Computed values

Within r²SCAN, In4PAs2Sb (No. 111) is found to have a lowest optical phonon at the zone centre (negative if imaginary) of 51.08 cm⁻¹, a mean linear thermal expansion coefficient at 300 K of 5.001 10⁻⁶/K, a mean Grüneisen parameter at 300 K of 0.627, a heat capacity at constant pressure at 300 K of 189.52 J/(mol K) and an entropy at 298.15 K of 307.36 J/(mol K). Be2CaN2 (No. 140) was studied in r²SCAN, where its lowest optical phonon at the zone centre (negative if imaginary) equals 149.2 cm⁻¹, its mean linear thermal expansion coefficient at 300 K equals 10.01 10⁻⁶/K, its thermal expansion coefficient across the c axis at 300 K equals 2.081 10⁻⁶/K, its thermal expansion coefficient along the c axis at 300 K equals 25.86 10⁻⁶/K, its mean Grüneisen parameter at 300 K equals 1.240 and its heat capacity at constant pressure at 300 K equals 77.10 J/(mol K).